Calculated properties

compound & symmetry & method & volume of the conventional unit cell [Å³] & number of formula units Z \\
\hline
LiFeBr4 & I-4 & SevenNet-0 (machine-learned potential) & 423.3 & 2 \\